MgO (Fm-3m) by PET-MAD-S 1.6 (machine-learned potential) → unit cell volume (8 atoms) 74.21 Å³, volume per atom 9.276 Å³
cubic MgScIrNi (F-43m) by r2SCAN → unit cell volume (16 atoms) 243.3 Å³
ZnPbO3 (R32) by r2SCAN+rVV10 → unit cell volume (hexagonal axes) 366.1 Å³, number of formula units Z 6
tetragonal Ba2Pt4Ga3Si (P-4m2) by r2SCAN → unit cell volume (10 atoms) 206.8 Å³
orthorhombic Rb2TeS2 (Cmc21) by HSE06 → unit cell volume (Z = 4) 671.8 Å³
rhombohedral Pb2SiC (R3m) by r2SCAN+SOC → unit cell volume (hexagonal axes, 24 atoms) 528.5 Å³, volume per atom 22.02 Å³
Rb2NaCoCl6 (Immm) by r2SCAN+U → unit cell volume 525.2 Å³, number of atoms in the cell 20
orthorhombic TiSi2 (Pnma) by PBE → unit cell volume (12 atoms) 175.2 Å³
monoclinic PdCu3Au (Cm) by PBEsol → unit cell volume (Z = 2) 133.7 Å³
monoclinic Cu2CdGeTe2S2 (C2) by r2SCAN → unit cell volume 382.4 Å³, number of atoms in the cell 16
orthorhombic LiSi2N3 (Cmc21) by HSE06 → unit cell volume 231.6 Å³, number of formula units Z 4, volume per atom 9.650 Å³
orthorhombic LiTlI2 (Cmcm) by SevenNet-l3i5 (machine-learned potential) → unit cell volume 609.7 Å³, number of formula units Z 4
Ta2Si2CGe3 (Cmm2) by PET-MAD-S 1.6 (machine-learned potential) → unit cell volume (16 atoms) 278.4 Å³
rhombohedral CuBe4 (R-3m) by r2SCAN → unit cell volume (hexagonal axes) 128.7 Å³, number of atoms in the cell 15
tetragonal Sr2LaFe2O7 (I4/mmm) by r2SCAN → unit cell volume 302.9 Å³, number of atoms in the cell 24
monoclinic Hg2Ge2As3P (C2) by r2SCAN+rVV10 → unit cell volume 388.3 Å³, number of formula units Z 2
BaCa2Mg2In2 (R-3m) by PBEsol → unit cell volume (hexagonal axes) 667.6 Å³, number of formula units Z 3
filled skutterudite UFe4P12 by r2SCAN → unit cell volume (34 atoms) 464.8 Å³
CdZn2SeTe2 (P3m1) by TM → unit cell volume 168.0 Å³, number of formula units Z 1
CrVO4-type InVO4 by LDA+U → unit cell volume (24 atoms) 317.1 Å³
tetragonal Ti2Ta5 (I4/mmm) by EAM (force field) → unit cell volume 251.7 Å³, number of formula units Z 2
Ba2CaMgZn2Se6 (C2/m) by LDA → unit cell volume (Z = 2) 590.7 Å³
orthorhombic Sr2InF7 (Aem2) by r2SCAN → unit cell volume (Z = 4) 546.8 Å³
orthorhombic Bi2MoO6 (Cmce) by r2SCAN → unit cell volume (Z = 4) 481.7 Å³, volume per atom 13.38 Å³
trigonal ZrTeS (P3m1) by r2SCAN+rVV10 → unit cell volume (3 atoms) 80.91 Å³
CsSiNH4F14 (P21) by r2SCAN → unit cell volume 556.5 Å³, number of atoms in the cell 42
tetragonal MnGeTe2 (P4/nmm) by r2SCAN+rVV10 → unit cell volume 226.5 Å³, number of formula units Z 2
BaSnBi2 (Cmcm) by LDA → unit cell volume (16 atoms) 530.0 Å³
orthorhombic Ba6Ga3O (Cmc21) by r2SCAN → unit cell volume 1614 Å³, number of formula units Z 4
rhombohedral LiSc2NbO6 (R3) by PBEsol → unit cell volume (hexagonal axes, Z = 3) 341.5 Å³
In2PAs (P-4m2) by PET-OMAD-S (machine-learned potential) → unit cell volume 107.1 Å³, number of formula units Z 1, volume per atom 26.78 Å³
Sr2MgWO6 (I4/m) by MACE-MPA-0 (machine-learned potential) → unit cell volume (20 atoms) 259.0 Å³